Simulation summary

With PBEsol+DMFT at 600 K, paramagnetic, we obtain for ScVO3 [Pnma] a largest instantaneous local moment along one axis by DMFT of 2.14 μB and a paramagnet's largest lasting local moment along one axis by DMFT of 1.92 μB.
Calculations on PdRh3Fe4 [#123] with r2SCAN+DMFT at 600 K with a fixed double counting, paramagnetic yield a largest instantaneous local moment along one axis by DMFT of 2.96 μB and a paramagnet's largest lasting local moment along one axis by DMFT of 2.80 μB.
With PBEsol+DMFT at 600 K, paramagnetic, we obtain for Li5Mn7O16 [Pnnm] a largest instantaneous local moment along one axis by DMFT of 3.98 μB, a paramagnet's largest lasting local moment along one axis by DMFT of 3.89 μB and a gap of the paramagnet by DMFT of 1.5 eV.